Calculated properties

Ba2PdGaAl6 (space group R-3m)
functional: DFT-r2SCAN
interband ε2 (3 eV): 17
interband ε2 (5 eV): 3.7

RhPt2Au (space group #166)
functional: DFT-r2SCAN
interband ε2 (3 eV): 13
interband ε2 (5 eV): 4.9

Sr2Pt3AgIn4 (space group P-4m2)
functional: DFT-r2SCAN
interband ε2 (3 eV): 6.3
interband ε2 (5 eV): 5.0

Pd3Pt3Ga2 (space group #47)
functional: DFT-r2SCAN
interband ε2 (3 eV): 16
interband ε2 (5 eV): 6.1

CaAu2Si2 (space group #129)
functional: DFT-r2SCAN
interband ε2 (0.5 eV): 48
interband ε2 (0.75 eV): 34
interband ε2 (1 eV): 20
interband ε2 (1.25 eV): 18
interband ε2 (1.5 eV): 14
interband ε2 (2 eV): 11

Ni2MnGe (space group #63)
functional: DFT-r2SCAN
interband ε2 (0.5 eV): 28
interband ε2 (0.75 eV): 29
interband ε2 (1 eV): 32
interband ε2 (1.25 eV): 26
interband ε2 (1.5 eV): 24
interband ε2 (2 eV): 19

Pt12AlSn3 (space group P4/mmm)
functional: DFT-r2SCAN
interband ε2 (3 eV): 17
interband ε2 (5 eV): 8.0

YMg5Sn6 (space group C2/m)
functional: DFT-r2SCAN
interband ε2 (0.5 eV): 104
interband ε2 (0.75 eV): 49
interband ε2 (1 eV): 34
interband ε2 (1.25 eV): 27
interband ε2 (1.5 eV): 25
interband ε2 (2 eV): 22

HfRuIr2 (space group #123)
functional: DFT-r2SCAN
interband ε2 (3 eV): 18
interband ε2 (5 eV): 15

Mg5PtAg4 (space group P4/mmm)
functional: DFT-r2SCAN
interband ε2 (3 eV): 4.6
interband ε2 (5 eV): 2.8

CaY2 (space group I4/mmm)
functional: DFT-r2SCAN
interband ε2 (0.5 eV): 49
interband ε2 (0.75 eV): 31
interband ε2 (1 eV): 31
interband ε2 (1.25 eV): 32
interband ε2 (1.5 eV): 22
interband ε2 (2 eV): 15

Nb3SiN (space group #63)
functional: DFT-r2SCAN
interband ε2 (3 eV): 16
interband ε2 (5 eV): 8.9

HfMn4Al (space group #216)
functional: DFT-r2SCAN
interband ε2 (0.5 eV): 88
interband ε2 (0.75 eV): 58
interband ε2 (1 eV): 49
interband ε2 (1.25 eV): 45
interband ε2 (1.5 eV): 43
interband ε2 (2 eV): 28

AuTiS2 (space group R-3m)
functional: DFT-r2SCAN
interband ε2 (0.5 eV): 0.46
interband ε2 (0.75 eV): 5.1
interband ε2 (1 eV): 7.9
interband ε2 (1.25 eV): 10
interband ε2 (1.5 eV): 11
interband ε2 (2 eV): 7.9

Rh2InGa (space group #123)
functional: DFT-r2SCAN
interband ε2 (3 eV): 12
interband ε2 (5 eV): 5.8

Ti4Sn2BN (space group #164)
functional: DFT-r2SCAN
interband ε2 (0.5 eV): 53
interband ε2 (0.75 eV): 30
interband ε2 (1 eV): 23
interband ε2 (1.25 eV): 24
interband ε2 (1.5 eV): 19
interband ε2 (2 eV): 23

CaY2Bi2 (space group #127)
functional: r2SCAN+rVV10
interband ε2 (0.5 eV): 23
interband ε2 (0.75 eV): 20
interband ε2 (1 eV): 17
interband ε2 (1.25 eV): 19
interband ε2 (1.5 eV): 14
interband ε2 (2 eV): 12

La2Pt6Sb (space group #12)
functional: DFT-r2SCAN
interband ε2 (3 eV): 13
interband ε2 (5 eV): 9.1

Hf3PtC (space group #63)
functional: DFT-r2SCAN
interband ε2 (3 eV): 8.3
interband ε2 (5 eV): 10

LuPo (space group #225)
functional: r2SCAN+rVV10
interband ε2 (3 eV): 4.4
interband ε2 (5 eV): 11

Y5RuZn4 (space group #123)
functional: DFT-r2SCAN
interband ε2 (0.5 eV): 31
interband ε2 (0.75 eV): 18
interband ε2 (1 eV): 23
interband ε2 (1.25 eV): 15
interband ε2 (1.5 eV): 18
interband ε2 (2 eV): 17

Sr3AuSn3Bi2 (space group P-62m)
functional: r2SCAN+rVV10
interband ε2 (3 eV): 11
interband ε2 (5 eV): 6.7

La3CuAg2 (space group #123)
functional: DFT-r2SCAN
interband ε2 (3 eV): 7.3
interband ε2 (5 eV): 5.6

Ba2Ag3P4 (space group #72)
functional: DFT-r2SCAN
interband ε2 (0.5 eV): 8.9
interband ε2 (0.75 eV): 3.5
interband ε2 (1 eV): 2.6
interband ε2 (1.25 eV): 4.1
interband ε2 (1.5 eV): 4.6
interband ε2 (2 eV): 5.6